Rh$_{2}$Ni$_{3}$, (001)-oriented film, about 13 Å thick ({110} on the underlying cubic axes), with Pt for the outermost Ni | PBEsol+DMFT | coefficient of the T-linear term in the electronic heat capacity: 34.980 mJ/(mol K²)
tetragonal La$_{9}$In$_{2}$Sn (P4/mmm) | DFT (r2SCAN) | energy above the ground-state hull: 2 meV per atom | crystal binding energy relative to isolated atoms: 4.06 eV atom⁻¹ | DOS at the Fermi level: 1.12 per eV per atom | bare electronic specific heat coefficient γ: 31.7 mJ/(mol K²) | theoretical density: 6.79 g/cc | E$_{form}$ (SOC): -0.444 eV atom⁻¹